{"formula": "PdTeS", "sg": "P3m1, #156", "xc": "r2SCAN+rVV10", "E_exfol [meV/Å²]": 46.9, "exfoliation energy [meV/atom]": 198, "vacuum potential jump across the isolated layer [eV]": 1.57, "layer thickness d (between outermost atomic centres) [Å]": 2.66}
{"formula": "Co2ReTe4", "sg": "C2/m", "xc": "r2SCAN+rVV10", "E_exfol [meV/Å²]": 23.4}
{"formula": "Co(H₂PO₂)Cl·H₂O", "sg": "Pbca, #61", "xc": "r2SCAN+U+rVV10", "E_exfol [meV/Å²]": 16.9, "exfoliation energy [meV/atom]": 29, "monolayer IP [eV]": 6.10, "χ (monolayer) [eV]": 2.37}
{"formula": "SnCsH", "sg": "P2₁/m, #11", "xc": "r2SCAN+rVV10", "E_exfol [meV/Å²]": 17.4, "exfoliation energy [meV/atom]": 79, "monolayer IP [eV]": 2.05}
{"formula": "CuMn3O8", "sg": "R-3m", "xc": "r2SCAN+U+rVV10", "E_exfol [meV/Å²]": 22.3, "exfoliation energy [meV/atom]": 53, "density of states D(EF) of the free-standing layer [per eV per atom]": 0.15, "energy overlap between the valence and conduction bands of a single layer [eV]": 0.07}
{"formula": "NbSe₃", "sg": "P2₁/m, #11", "xc": "r2SCAN+D4", "E_exfol [meV/Å²]": 19.29}
{"formula": "SnTiSe₄", "sg": "P2/m, #10", "xc": "r2SCAN+rVV10", "E_exfol [meV/Å²]": 17.4, "exfoliation energy [meV/atom]": 70, "exfoliation energy for a more favorable stacking order [meV/Å²]": 18.4, "density of states D(EF) of the free-standing layer [per eV per atom]": 0.21, "energy overlap between the valence and conduction bands of a single layer [eV]": 0.49}
{"formula": "Si4O5(BO3)2", "sg": "P1", "xc": "r2SCAN+rVV10", "E_exfol [meV/Å²]": 13.6}
{"formula": "IrLa₂", "sg": "P-3m1, #164", "xc": "r2SCAN+rVV10", "E_exfol [meV/Å²]": 48.2, "exfoliation energy [meV/atom]": 248, "exfoliation energy for a more favorable stacking order [meV/Å²]": 53.2, "density of states D(EF) of the free-standing layer [per eV per atom]": 0.77, "single-layer work function Φ [eV]": 2.75}
{"formula": "CrGaSe₃", "sg": "P2₁/m, #11", "xc": "r2SCAN+rVV10", "E_exfol [meV/Å²]": 15.9, "exfoliation energy [meV/atom]": 37, "exfoliation energy for a more favorable stacking order [meV/Å²]": 17.4, "monolayer IP [eV]": 5.80, "χ (monolayer) [eV]": 4.76}
{"formula": "YBrCl₂", "sg": "C2/m, #12", "xc": "r2SCAN+rVV10", "E_exfol [meV/Å²]": 9.8, "exfoliation energy [meV/atom]": 51, "monolayer IP [eV]": 8.24, "χ (monolayer) [eV]": 3.28}
{"formula": "CrCu₂S₄", "sg": "I-42m, #121", "xc": "r2SCAN+rVV10", "E_exfol [meV/Å²]": 21.7, "exfoliation energy [meV/atom]": 84, "monolayer IP [eV]": 5.57, "χ (monolayer) [eV]": 5.11}
{"formula": "Tl2TeOF4", "sg": "Cmcm", "xc": "r2SCAN+rVV10", "E_exfol [meV/Å²]": 19.5, "exfoliation energy [meV/atom]": 53, "monolayer IP [eV]": 6.22}
{"formula": "MoNbTe₃I", "sg": "C2/m, #12", "xc": "r2SCAN+rVV10", "E_exfol [meV/Å²]": 20.0, "isolated-layer ionization energy IE (work function if metallic) [eV]": 4.81, "isolated-layer net areal moment density m/A [μB per nm²]": 0, "calculated Eg(monolayer) − Eg(bulk) [eV]": 0.00, "vacuum level offset ΔE_vac between the two sides of an isolated layer [eV]": 0.00}
{"formula": "Sr2Cu3", "sg": "P-3m1", "xc": "r2SCAN+rVV10", "E_exfol [meV/Å²]": 54.5, "exfoliation energy [meV/atom]": 165, "density of states D(EF) of the free-standing layer [per eV per atom]": 0.73, "single-layer work function Φ [eV]": 2.90, "layer thickness d (between outermost atomic centres) [Å]": 4.92}
{"formula": "CrNi₂Se₆", "sg": "C2/m, #12", "xc": "r2SCAN+rVV10", "E_exfol [meV/Å²]": 23.5, "exfoliation energy [meV/atom]": 83, "exfoliation energy for a more favorable stacking order [meV/Å²]": 26.2, "density of states D(EF) of the free-standing layer [per eV per atom]": 0.19, "single-layer work function Φ [eV]": 5.60}
{"formula": "La2SbI2", "sg": "R-3m", "xc": "r2SCAN+rVV10", "E_exfol [meV/Å²]": 12.78}
{"formula": "C₆H₄Cl₂CuN₂S", "sg": "P2₁/m, #11", "xc": "r2SCAN+rVV10", "E_exfol [meV/Å²]": 17.6, "exfoliation energy [meV/atom]": 25, "monolayer IP [eV]": 5.29, "χ (monolayer) [eV]": 4.05}
{"formula": "VCu₂Se₄", "sg": "P-42m, #111", "xc": "r2SCAN+rVV10", "E_exfol [meV/Å²]": 20.2, "exfoliation energy [meV/atom]": 88, "exfoliation energy for a more favorable stacking order [meV/Å²]": 21.4, "density of states D(EF) of the free-standing layer [per eV per atom]": 0.57, "single-layer work function Φ [eV]": 5.73}
{"formula": "Te4O9", "sg": "R-3", "xc": "r2SCAN+rVV10", "E_exfol [meV/Å²]": 31.7}
{"formula": "UGeSe₄", "sg": "P2/m, #10", "xc": "r2SCAN+rVV10", "E_exfol [meV/Å²]": 17.1, "exfoliation energy [meV/atom]": 79, "monolayer IP [eV]": 5.90}
{"formula": "Mn₂CoO₆", "sg": "C2/m, #12", "xc": "r2SCAN+U+rVV10", "E_exfol [meV/Å²]": 21.8, "exfoliation energy [meV/atom]": 51, "monolayer IP [eV]": 8.84, "χ (monolayer) [eV]": 6.83}
{"formula": "BiSbSe₂S", "sg": "P-6m2, #187", "case": "orbitals: Bi S Sb Se", "xc": "r2SCAN+D4", "E_exfol [meV/Å²]": 15.7, "relative Bi-s weight at the valence band edge of the isolated layer [%]": 5, "Bi p contribution to the monolayer valence band maximum [%]": 0.00, "relative S-s weight at the valence band edge of the isolated layer [%]": 0.00, "S p contribution to the monolayer valence band maximum [%]": 25, "relative Sb-s weight at the valence band edge of the isolated layer [%]": 12}
{"formula": "Al₂Si₄O₁₂", "sg": "P-1, #2", "xc": "r2SCAN+rVV10", "E_exfol [meV/Å²]": 15.7, "exfoliation energy per unit area without the van der Waals term [meV/Å²]": 3.79}